Y6PdZn5 (Immm)
functional: r2SCAN
colour CIELAB (L*): 74
colour CIELAB (a*): 1
colour CIELAB (b*): 2
colour CIELAB (C*): 2

V6NiSb (Pm-3)
functional: r2SCAN
colour CIELAB (L*): 84
colour CIELAB (a*): 2
colour CIELAB (b*): 5
colour CIELAB (C*): 5